DFT results

Within r²SCAN+rVV10, a small hole polaron in monoclinic Ge3S2Se in P21/m, No. 11 (remark: no self-trapped carrier was found) is found to have a self-trapping energy E_ST of 0.00 eV.
Within r²SCAN, a small hole polaron in MgAgAs-type AuScSn (remark: no self-trapped carrier was found) is found to have a self-trapping energy E_ST of 0.00 eV.
Within r²SCAN, electron self-trapping in orthorhombic BaNb2O4 in Pbcm, No. 57 (remark: no self-trapped carrier was found) is found to have a self-trapping energy E_ST of 0.00 eV.
Within r²SCAN, electron self-trapping in trigonal Ag2AlInO4 in P-3m1, No. 164 (remark: no self-trapped carrier was found) is found to have a self-trapping energy E_ST of 0.00 eV.
Within r²SCAN, a small hole polaron in o-N4Zr3 (remark: no self-trapped carrier was found) is found to have a self-trapping energy E_ST of 0.00 eV.
Within r²SCAN, a small hole polaron in monoclinic Cu2HgSSe3Si in Cm, No. 8 (remark: no self-trapped carrier was found) is found to have a self-trapping energy E_ST of 0.00 eV.
Within r²SCAN, a self-trapped hole in Rb2ThF6 in P-62m is found to have a self-trapping energy E_ST of 1.81 eV, a trap level above the valence band edge of 4.62 eV, a lattice distortion energy of 2.81 eV and a migration barrier of 0.10 eV.
A small hole polaron in rhombohedral Mg4Se5Zn in R3m, No. 160 was studied in r²SCAN+rVV10 (remark: no self-trapped carrier was found), where its self-trapping energy E_ST equals 0.00 eV.
Within r²SCAN, a small hole polaron in tetragonal P4SiSnZn2 in I-4, No. 82 (remark: no self-trapped carrier was found) is found to have a self-trapping energy E_ST of 0.00 eV.
Electron self-trapping in orthorhombic Al2F2GeO4 in Pnma, No. 62 was studied in r²SCAN, where its self-trapping energy E_ST equals 0.31 eV, its energy level below the conduction band minimum equals 2.12 eV, its lattice distortion energy equals 1.81 eV and its migration barrier equals 0.31 eV.
Within r²SCAN, electron self-trapping in trigonal AgAsO6Te in P-31c, No. 163 (remark: no self-trapped carrier was found) is found to have a self-trapping energy E_ST of 0.00 eV.
Within r²SCAN, a small hole polaron in pseudocubic P4Si3 in P-43m, No. 215 (remark: no self-trapped carrier was found) is found to have a self-trapping energy E_ST of 0.00 eV.
Within r²SCAN, electron self-trapping in trigonal GeInO3 in P-31m, No. 162 (remark: no self-trapped carrier was found) is found to have a self-trapping energy E_ST of 0.00 eV.
Electron self-trapping in monoclinic Al2GaP3 in Cc, No. 9 was studied in r²SCAN (remark: no self-trapped carrier was found), where its self-trapping energy E_ST equals 0.00 eV.
A small hole polaron in monoclinic Ge2SSe in P21/m, No. 11 was studied in r²SCAN+rVV10 (remark: no self-trapped carrier was found), where its self-trapping energy E_ST equals 0.00 eV.
Within r²SCAN, electron self-trapping in orthorhombic AlNaO4Si in Pca21, No. 29 (remark: no self-trapped carrier was found) is found to have a self-trapping energy E_ST of 0.00 eV.